With MACE-MPA-0 (machine-learned potential), we obtain for ordered PtGe$_{0.4}$Si$_{0.6}$ (No. 12) a unit-cell volume of 329.5 Å³ and a number of atoms in the cell of 20.

With r2SCAN meta-GGA, we obtain for Y2Co3Al (R32) a unit-cell volume (hexagonal axes, 108 atoms) of 1815 Å³ and a volume per atom of 16.81 Å³.

Calculations on zirconium(IV) selenide (ZrSe$_2$) (No. 166) with rVV10 yield a unit-cell volume (hexagonal axes, 9 atoms) of 240.8 Å³.

With MACE-MPA-0 (machine-learned potential), we obtain for ordered Ge$_{0.5}$Sn$_{0.5}$O$_2$ (No. 115) a unit-cell volume of 66.46 Å³ and a number of atoms in the cell of 6.

Calculations on the potassium indium chromium fluoride KInCr$_2$F$_6$ (No. 97) with r2SCAN+U yield a unit-cell volume (Z = 2) of 300.2 Å³.

Calculations on titanium (Ti) (No. 191) with DFT (PBE) yield a unit-cell volume (3 atoms) of 51.43 Å³.

Calculations on the potassium tin fluoride K$_2$SnF$_4$ (No. 139) with MACE-MPA-0 (machine-learned potential) yield a unit-cell volume of 310.1 Å³ and a number of formula units Z of 2.

With HSEsol, we obtain for ordered Cs$_{0.75}$K$_{0.25}$H (No. 65) a unit-cell volume of 459.8 Å³ and a number of atoms in the cell of 16.

Calculations on the indium lead telluride InPbTe$_2$ (No. 123) with r2SCAN meta-GGA yield a unit-cell volume of 131.4 Å³ and a number of formula units Z of 1.

Calculations on the Pd-Hf-In compound Pd$_2$HfIn (No. 225) with PBE+D3 yield a unit-cell volume of 277.8 Å³ and a number of atoms in the cell of 16.

With GFN1-xTB (tight binding), we obtain for the silver copper bromide Ag$_3$CuBr$_8$ (No. 166) a unit-cell volume (hexagonal axes) of 919.9 Å³ and a number of formula units Z of 3.

Calculations on niobium hemicarbide (Nb$_2$C) (No. 60) with r2SCAN meta-GGA yield a unit-cell volume of 168.5 Å³ and a number of atoms in the cell of 12.

With r2SCAN meta-GGA, we obtain for YbCmV2O8 (I-4m2) a unit-cell volume of 325.2 Å³ and a number of atoms in the cell of 24.

With PET-OMAD-S+D3(BJ) (machine-learned potential), we obtain for As$_2$BiCa$_4$Mg$_2$Sb (No. 8) a unit-cell volume of 519.4 Å³ and a number of atoms in the cell of 20.

Calculations on La2SbO2 (I4/mmm) with r2SCAN meta-GGA yield a unit-cell volume of 230.0 Å³, a number of atoms in the cell of 10 and a volume per atom of 23.00 Å³.

Calculations on the gallium selenide GaSe$_2$ (No. 1) with DFT-LDA yield a unit-cell volume (Z = 2) of 138.9 Å³.

With r2SCAN+rVV10, we obtain for the magnesium gold sulfide MgAu$_2$S$_2$ (No. 139) a unit-cell volume (Z = 4) of 406.4 Å³.

Calculations on Bi$_2$Sb$_2$Se$_3$Te$_3$ (No. 160) with rev-vdW-DF2 yield a unit-cell volume (hexagonal axes, 30 atoms) of 922.6 Å³.

Calculations on the Au-Rh compound AuRh$_7$ (No. 225) with GFN1-xTB (tight binding) yield a unit-cell volume of 470.5 Å³ and a number of atoms in the cell of 32.

Calculations on the Na-Ba-Bi compound Na$_4$BaBi$_2$ (No. 166) with HSE06 hybrid DFT yield a unit-cell volume (hexagonal axes) of 696.4 Å³ and a number of atoms in the cell of 21.

With DFT-LDA, we obtain for CGaI (No. 164) a unit-cell volume (6 atoms) of 113.4 Å³.

With DFT (PBEsol), we obtain for magnesium hexafluorostannate (MgSnF$_6$) (No. 12) a unit-cell volume (16 atoms) of 233.1 Å³.

Calculations on Ge$_3$SSe$_5$ (No. 157) with DFT-LDA yield a unit-cell volume (Z = 1) of 186.0 Å³.

With rev-vdW-DF2, we obtain for HfNSTi (No. 186) a unit-cell volume of 105.8 Å³, a number of atoms in the cell of 8 and a volume per atom of 13.23 Å³.